Simulation summary

Ti4CuGaN2 in P-6m2 by PBEsol → volume of the unit cell (8 atoms) 99.26 Å³, volume per atom 12.41 Å³
B<sub>2</sub>CdHfO<sub>6</sub> in No. 148 by SevenNet-0 (machine-learned potential) → volume of the unit cell (hexagonal axes, Z = 3) 335.4 Å³, volume per atom 11.18 Å³
Sc3AlSi2 in Immm by r2SCAN → volume of the unit cell (Z = 2) 225.1 Å³
NSc<sub>2</sub>Sn in No. 166 by r2SCAN → volume of the unit cell (hexagonal axes) 203.9 Å³, number of atoms in the cell 12